compound	space group	theory	result
CuDyEuS3	Pnma	r2SCAN	single-crystal elastic constant C44 47.0 GPa; single-crystal elastic constant C55 23.4 GPa; single-crystal elastic constant C66 39.3 GPa
Ba8CaMg2	Immm	r2SCAN	single-crystal elastic constant C11 19.3 GPa; single-crystal elastic constant C12 4.1 GPa; single-crystal elastic constant C13 8.6 GPa; single-crystal elastic constant C22 20.0 GPa; single-crystal elastic constant C23 7.8 GPa; single-crystal elastic constant C33 12.3 GPa
CuGeZr	Pnma	r2SCAN	single-crystal elastic constant C44 104 GPa; single-crystal elastic constant C55 81.8 GPa; single-crystal elastic constant C66 90.5 GPa
Au2Nb3	I4/mmm	r2SCAN	single-crystal elastic constant C11 254 GPa; single-crystal elastic constant C12 165 GPa; single-crystal elastic constant C13 140 GPa; single-crystal elastic constant C33 286 GPa; single-crystal elastic constant C44 55.2 GPa; single-crystal elastic constant C66 86.3 GPa
C12H14BrCuN2	P-1	r²SCAN+rVV10	single-crystal elastic constant C24 -5.5 GPa; single-crystal elastic constant C25 -3.9 GPa; single-crystal elastic constant C26 5.6 GPa; single-crystal elastic constant C34 -3.9 GPa; single-crystal elastic constant C35 -7.8 GPa; single-crystal elastic constant C36 1.4 GPa